DFT results

Crystal, Theory, Remark, Result
1L-GeS/Ni(100) interface, r2SCAN+rVV10, the sheet didn't stay whole, Wad (unrelaxed) 4.148 J m-2; interlayer distance 1.546 Å; contact work function 5.040 eV; ΔE_vac on adding the sheet -0.412 eV
1L-HfSe2/Nb2CS2 interface, r2SCAN+rVV10, -, Wad (unrelaxed) 0.277 J m-2; interlayer distance 3.316 Å; contact work function 5.791 eV; ΔE_vac on adding the sheet -0.118 eV
monolayer MoSSe (Se side down) on AuAl2(111), r2SCAN+rVV10, -, Wad (unrelaxed) 0.592 J m-2; interlayer distance 2.614 Å; contact work function 4.449 eV
1L-PdSe2/HfSiS interface, r2SCAN+rVV10, -, Wad (unrelaxed) 0.282 J m-2; interlayer distance 3.092 Å; contact work function 4.765 eV; ΔE_vac on adding the sheet -0.012 eV
1L-MoSSe (Se side down)/As(01-12) interface, r2SCAN+rVV10, -, Wad (unrelaxed) 0.381 J m-2; interlayer distance 3.292 Å; contact work function 4.445 eV; ΔE_vac on adding the sheet 0.758 eV
1L-ZrS3/As(0001) interface, r2SCAN+rVV10, -, Wad (unrelaxed) 0.282 J m-2; interlayer distance 3.348 Å; contact work function 4.291 eV; ΔE_vac on adding the sheet 0.497 eV
1L-WSe2/IrTe2 interface, r2SCAN+rVV10, -, Wad (unrelaxed) 0.330 J m-2; interlayer distance 3.43 Å; contact work function 5.09 eV; ΔE_vac on adding the sheet -0.381 eV
1L-MoSe2/AuAl2(111) interface, r2SCAN+rVV10, -, Wad (unrelaxed) 0.601 J m-2; interlayer distance 2.62 Å; contact work function 4.43 eV
1L-InSe/Sn(101) interface, r2SCAN+rVV10, -, Wad (unrelaxed) 0.329 J m-2; interlayer distance 2.98 Å; contact work function 4.33 eV; ΔE_vac on adding the sheet 0.133 eV
monolayer GeS on Ag(111), r2SCAN+rVV10, -, Wad (unrelaxed) 0.811 J m-2; interlayer distance 2.62 Å; contact work function 4.50 eV; ΔE_vac on adding the sheet -0.254 eV
monolayer SnS2 on Mo(111), r2SCAN+rVV10, the sheet didn't stay whole, Wad (unrelaxed) 8.101 J m-2; interlayer distance 0.935 Å; contact work function 4.134 eV; ΔE_vac on adding the sheet 1.794 eV
1L-PtTe2/Ti2CCl2 interface, r2SCAN+rVV10, -, Wad (unrelaxed) 0.228 J m-2; interlayer distance 3.589 Å; contact work function 4.787 eV; ΔE_vac on adding the sheet 0.034 eV
1L-h-BN/1T-TaSe2 interface, r2SCAN+rVV10, -, Wad (unrelaxed) 0.270 J m-2; interlayer distance 3.438 Å; contact work function 4.821 eV
1L-WSSe (S side down)/Ti(10-11) interface, r2SCAN+rVV10, -, Wad (unrelaxed) 3.263 J m-2; interlayer distance 1.628 Å; contact work function 4.057 eV; ΔE_vac on adding the sheet 0.190 eV
1L-GaS/Cu(110) interface, r2SCAN+rVV10, -, Wad (unrelaxed) 0.746 J m-2; interlayer distance 2.18 Å; contact work function 4.47 eV; ΔE_vac on adding the sheet -0.384 eV
1L-ZrSe2/Au(111) interface, r2SCAN+rVV10, -, Wad (unrelaxed) 0.643 J m-2; interlayer distance 2.75 Å; contact work function 5.27 eV; ΔE_vac on adding the sheet -0.177 eV